Calculations on NiTiGe in P6$_{3}$mc with DFT (r2SCAN) yield a volume of the unit cell of 84.12 Å³, a number of formula units Z of 2 and a volume per atom of 14.02 Å³. With DFT (r2SCAN), we obtain for Ga$_{2}$NiHf$_{6}$ in P-62m a volume of the unit cell of 172.5 Å³ and a number of formula units Z of 1. Calculations on Ga$_{2}$NiZr$_{6}$ in P-62m with DFT-PBEsol yield a volume of the unit cell (Z = 1) of 173.6 Å³ and a volume per atom of 19.29 Å³. With r²SCAN+rVV10, we obtain for Cu$_{2}$RbBr$_{3}$ in Cmcm a volume of the unit cell of 650.9 Å³, a number of formula units Z of 4 and a volume per atom of 27.12 Å³. With DFT-PBEsol, we obtain for V3Ru3Ga2 in R3m a volume of the unit cell (hexagonal axes, Z = 3) of 316.4 Å³ and a volume per atom of 13.18 Å³. With WC, we obtain for Ba2LaFeO6 in Fm-3m (remark: not the ground state) a volume of the unit cell of 582.8 Å³ and a number of formula units Z of 4. Calculations on ordered Hf$_{0.5}$Zr$_{0.5}$N in R3m with PET-MAD-S 1.6 (machine-learned potential) yield a volume of the unit cell (hexagonal axes, 12 atoms) of 180.2 Å³. Calculations on FeCoP2 in Pmn21 with DFT (r2SCAN) yield a volume of the unit cell (8 atoms) of 89.28 Å³. Calculations on NaLi3O2 in Pn-3m with PET-OMAD-S (machine-learned potential) yield a volume of the unit cell of 119.1 Å³ and a number of formula units Z of 2. With PET-OMat-S+D3(BJ) (machine-learned potential), we obtain for Sn$_{2}$ZrS$_{4}$Se$_{2}$ in Cm a volume of the unit cell (Z = 2) of 423.5 Å³. With DFT-PBEsol, we obtain for BaP in P-6m2 a volume of the unit cell of 128.7 Å³ and a number of formula units Z of 2. Calculations on Y6C2O2N in C2/m with DFT (r2SCAN) yield a volume of the unit cell of 368.1 Å³ and a number of atoms in the cell of 22. With r²SCAN+rVV10, we obtain for ZnBiRbTe$_{3}$ in P2$_{1}$/m a volume of the unit cell (12 atoms) of 436.2 Å³ and a volume per atom of 36.35 Å³. With DFT (r2SCAN), we obtain for IrMoTi₂ in P4/mmm, #123 a volume of the unit cell (4 atoms) of 60.32 Å³. Calculations on Mn$_{2}$MoTi in Fm-3m with DFT-PBE yield a volume of the unit cell (Z = 4) of 210.6 Å³. With DFT-PBE, we obtain for SnI2 in P42/mnm a volume of the unit cell (6 atoms) of 273.3 Å³ and a volume per atom of 45.55 Å³.